Simulation summary

nickel monosilicide (space group P6₃/mmc, No. 194) by PET-OMat-S (machine-learned potential) => unit-cell volume (Z = 2) 61.11 Å³, volume per atom 15.28 Å³
copper silver indium telluride CuAgIn₂Te₄ (space group Pm, No. 6) by r²SCAN => volume of the conventional unit cell 256.8 Å³, number of atoms in the cell 8
olivine LiFeAsO4 (space group Pnma) by GGA-PBE (remark: not the ground state) => unit cell volume (Z = 4) 321.7 Å³
Ca₆Pb₂NF (space group Fm3̄m, No. 225) by GGA-PBEsol => unit-cell volume 928.0 Å³, number of formula units Z 4